Bi₂BrF₅ (space group Immm) was studied in r²SCAN shifted to the HSE06 gap with spin–orbit coupling, where its RI at 589 nm (along a) equals 2.21, its refractive index n along [010] at λ = 589 nm equals 1.94 and its refractive index n_c at 589 nm equals 2.38.

Ho2Be2GeO7 (space group P-421m) was studied in r²SCAN shifted to the HSE06 gap, where its ordinary refractive index at 589 nm equals 1.86 and its refractive index n_c at 589 nm equals 1.83.

the sodium lithium tantalum oxide NaLi₆TaO₆ (space group R3̄m) was studied in r²SCAN shifted to the HSE06 gap, where its ordinary refractive index at 589 nm equals 1.82 and its refractive index n_c at 589 nm equals 1.78.

barium hexafluoronickelate(IV) (BaNiF₆) (space group R3̄m) was studied in r²SCAN+U shifted to the HSE06 gap, where its ordinary refractive index at 589 nm equals 1.76 and its refractive index n_c at 589 nm equals 1.78.